Calculated properties

Within r²SCAN, Tb2Au2In (#127) is found to have a superconducting gap with the 4f electrons treated as nonmagnetic of 0.15 meV, a relative spread of the superconducting gap, neglecting 4f magnetic moments of 96 %, a London magnetic penetration depth with 4f moments neglected of 65 nm, a SC coherence length (4f electrons treated as nonmagnetic) of 370 nm, a phonon-enhanced Sommerfeld coefficient of 13 mJ/(K² mol of formula units) and a D(EF) including both spins of 0.69 per eV per atom.